Q: What does DFT-r2SCAN give for rhombohedral Sr3Pd7Au2 (R-3m)?
A: The modulus of elasticity in shear is 37.1 GPa, the Young's modulus (Y) is 99.2 GPa, the Poisson's ratio σ is 0.34, the calculated density is 9.75 g/cm3, the bulk modulus −V(∂P/∂V) is 101 GPa and the universal anisotropy is 0.39.

Q: What does DFT-r2SCAN give for orthorhombic Mg3Rh5 (Cmmm)?
A: The modulus of elasticity in shear is 58.8 GPa, the Young's modulus (Y) is 156 GPa, the Poisson's ratio σ is 0.33, the calculated density is 8.41 g/cm3, the bulk modulus −V(∂P/∂V) is 153 GPa and the universal anisotropy is 1.6.

Q: What does DFT-r2SCAN give for triclinic Zn2Te2O7 (P1)?
A: The modulus of elasticity in shear is 35.1 GPa, the Young's modulus (Y) is 89.7 GPa, the Poisson's ratio σ is 0.28, the calculated density is 5.61 g/cm3, the bulk modulus −V(∂P/∂V) is 62.6 GPa and the universal anisotropy is 0.72.

Task: estimate the DFT-r2SCAN result for orthorhombic Sc2CrTeO8 (Cmmm).
Answer: modulus of elasticity in shear 94.8 GPa, Young's modulus (Y) 245 GPa, Poisson's ratio σ 0.29, calculated density 4.88 g/cm3, bulk modulus −V(∂P/∂V) 192 GPa and universal anisotropy 2.3

Task: estimate the DFT-r2SCAN result for hexagonal La3RhPdPtSn3 (P-6).
Answer: modulus of elasticity in shear 44.8 GPa, Young's modulus (Y) 116 GPa, Poisson's ratio σ 0.30, calculated density 9.18 g/cm3, bulk modulus −V(∂P/∂V) 95.8 GPa and universal anisotropy 0.09

Task: estimate the DFT-r2SCAN result for Mg2WO5 (Cmcm).
Answer: modulus of elasticity in shear 62.7 GPa, Young's modulus (Y) 163 GPa, Poisson's ratio σ 0.30, calculated density 5.42 g/cm3, bulk modulus −V(∂P/∂V) 124 GPa and universal anisotropy 1.2
Experiment gives Mg2WO5 (monoclinic) a density of 5.6 g/cm³.

Task: estimate the DFT-r2SCAN result for hexagonal Ac5Pb3Ge (P6_3/mcm).
Answer: modulus of elasticity in shear 18 GPa and Young's modulus (Y) 46 GPa

Task: estimate the r2SCAN+U result for triclinic MnFe2Ti3(PO4)6 (P1).
Answer: modulus of elasticity in shear 46.8 GPa, Young's modulus (Y) 125 GPa, Poisson's ratio σ 0.34, calculated density 3.30 g/cm3, bulk modulus −V(∂P/∂V) 126 GPa and universal anisotropy 0.48

Q: What does DFT-r2SCAN give for cubic YScAuZn (F-43m)?
A: The modulus of elasticity in shear is 32.6 GPa, the Young's modulus (Y) is 87.0 GPa, the Poisson's ratio σ is 0.34, the calculated density is 7.85 g/cm3, the bulk modulus −V(∂P/∂V) is 88.2 GPa and the universal anisotropy is 0.14.

Task: estimate the DFT-r2SCAN result for cubic RhPdCu2 (Fm-3m).
Answer: modulus of elasticity in shear 35 GPa and Young's modulus (Y) 99 GPa

Task: estimate the DFT-r2SCAN result for tetragonal Cu2RhGa (P4/mmm).
Answer: modulus of elasticity in shear 76.7 GPa, Young's modulus (Y) 202 GPa, Poisson's ratio σ 0.32, calculated density 9.84 g/cm3, bulk modulus −V(∂P/∂V) 182 GPa and universal anisotropy 0.91

Task: estimate the DFT-r2SCAN result for rhombohedral Y5Sc3As8 (R-3m).
Answer: modulus of elasticity in shear 57.8 GPa, Young's modulus (Y) 141 GPa, Poisson's ratio σ 0.22, calculated density 5.29 g/cm3, bulk modulus −V(∂P/∂V) 84.4 GPa and universal anisotropy 0.39